Computed values

Zr4RhC2 (#63) by DFT (r2SCAN) -> mean net atomic charge of Zr from Bader analysis 1.62 e, mean net atomic charge of Rh from Bader analysis -2.18 e, mean net atomic charge of C from Bader analysis -2.14 e
LaGd3V4O16 (C222) by DFT (r2SCAN) -> mean net atomic charge of La from Bader analysis 2.25 e, mean net atomic charge of Gd from Bader analysis 2.26 e, mean net atomic charge of V from Bader analysis 2.26 e, mean net atomic charge of O from Bader analysis -1.13 e
Ba2As3 (#14) by r2SCAN+rVV10 -> mean net atomic charge of Ba from Bader analysis 1.31 e, mean net atomic charge of As from Bader analysis -0.87 e
KGaF4 (Pnma) by DFT (r2SCAN) -> mean net atomic charge of K from Bader analysis 0.91 e, mean net atomic charge of Ga from Bader analysis 2.22 e, mean net atomic charge of F from Bader analysis -0.78 e
Ti2IrB2 (#127) by DFT (r2SCAN) -> mean net atomic charge of Ti from Bader analysis 1.55 e, mean net atomic charge of Ir from Bader analysis -1.20 e, mean net atomic charge of B from Bader analysis -0.95 e
La3Ag3Ga (#12) by DFT (r2SCAN) -> mean net atomic charge of La from Bader analysis 1.32 e, mean net atomic charge of Ag from Bader analysis -1.10 e, mean net atomic charge of Ga from Bader analysis -0.67 e
Na3TiV2O6 (#12) by r2SCAN+U -> mean net atomic charge of Na from Bader analysis 0.86 e, mean net atomic charge of Ti from Bader analysis 2.33 e, mean net atomic charge of V from Bader analysis 1.72 e, mean net atomic charge of O from Bader analysis -1.39 e
MnCoRh6 (#123) by DFT (r2SCAN) -> mean net atomic charge of Mn from Bader analysis 0.91 e, mean net atomic charge of Co from Bader analysis 0.51 e, mean net atomic charge of Rh from Bader analysis -0.24 e
MnAu8Ga2 (#12) by DFT (r2SCAN) -> mean net atomic charge of Mn from Bader analysis 1.09 e, mean net atomic charge of Au from Bader analysis -0.32 e, mean net atomic charge of Ga from Bader analysis 0.73 e
PrAuSn (#186) by DFT (r2SCAN) -> mean net atomic charge of Pr from Bader analysis 1.56 e, mean net atomic charge of Au from Bader analysis -1.24 e, mean net atomic charge of Sn from Bader analysis -0.32 e
Ho2Fe2Si2C (#12) by DFT (r2SCAN) -> mean net atomic charge of Ho from Bader analysis 1.63 e, mean net atomic charge of Fe from Bader analysis -0.15 e, mean net atomic charge of Si from Bader analysis -0.74 e, mean net atomic charge of C from Bader analysis -1.47 e
TlAg2MnCl6 (P1) by r2SCAN+U+rVV10 -> mean net atomic charge of Tl from Bader analysis 0.77 e, mean net atomic charge of Ag from Bader analysis 0.74 e, mean net atomic charge of Mn from Bader analysis 1.47 e, mean net atomic charge of Cl from Bader analysis -0.62 e
Ba5Sr7Ca (#12) by DFT (r2SCAN) -> mean net atomic charge of Ba from Bader analysis 0.28 e, mean net atomic charge of Sr from Bader analysis -0.09 e, mean net atomic charge of Ca from Bader analysis -0.72 e
C8HN4O2Rb (#14) by r2SCAN+rVV10 -> mean net atomic charge of Rb from Bader analysis 0.91 e, mean net atomic charge of C from Bader analysis 0.78 e, mean net atomic charge of O from Bader analysis -1.22 e, mean net atomic charge of N from Bader analysis -1.30 e, mean net atomic charge of H from Bader analysis 0.51 e
CsRbMnCl4 (#11) by r2SCAN+U+rVV10 -> mean net atomic charge of Cs from Bader analysis 0.88 e, mean net atomic charge of Rb from Bader analysis 0.86 e, mean net atomic charge of Mn from Bader analysis 1.37 e, mean net atomic charge of Cl from Bader analysis -0.78 e
RaCaBr4 (#13) by r2SCAN+rVV10 -> mean net atomic charge of Ra from Bader analysis 1.61 e, mean net atomic charge of Ca from Bader analysis 1.58 e, mean net atomic charge of Br from Bader analysis -0.80 e